DFT results

| compound | space group | theory | N(EF) including spin-orbit coupling [per eV per atom] |
|---|---|---|---|
| Ba2PdSn6 | P-3m1 | r2SCAN meta-GGA | 0.37 |